According to r2SCAN meta-GGA, Rh₂SiSb in No. 11 has a D(EF) with spin-orbit interaction of 0.17 per eV per atom.
According to r2SCAN meta-GGA, Pd₃TlH in No. 221 has a modulus of rigidity of 50.6 GPa, a Young's modulus of 137 GPa, a Poisson's ratio (μ) of 0.35, a calculated density of 12.7 g/cc, a bulk modulus of 151 GPa and a universal elastic anisotropy (AU) of 0.67.